- B1 Ga1 In2 N1 P3 [P1]: TPSS (remark: doubtful: it includes the strain energy of another functional's geometry) ΔE_mix vs. Cm Ga3BNP3 and Cm In3BNP3 -5.117 meV per atom